## RbMnO2 (#14)
r²SCAN+U+rVV10 results
remark: the magnetic order is undecided
total magnetization: 4.0 μB per formula unit

## Li2PtS3 (#162)
r²SCAN+rVV10 results
total magnetization: 0.00 μB per formula unit

## CsScTeSe (#164)
r²SCAN+rVV10 results
total magnetization: 0.00 μB per formula unit

## Ba2NdFeO5 (#14)
r²SCAN+U results
remark: 4f moments left out
total magnetization: 0.00 μB per formula unit

## Tl2Ta4O11 (C2/c)
HSE06 results
total magnetization: 0.00 μB per formula unit

## Ti12Al3Si (#47)
r²SCAN results
total magnetization: 1.05 μB per formula unit

## tantalum trifluoride (#221)
LDA results
remark: the magnetic order is undecided
total magnetization: 0.00 μB per formula unit

## CsNiO2 (I-42d)
r²SCAN results
total magnetization: 0.00 μB per formula unit